Calculated properties

crystal	space group	method	spin magnetization [T]
Co2Zn	C2/m	r2SCAN with spin–orbit coupling	1.12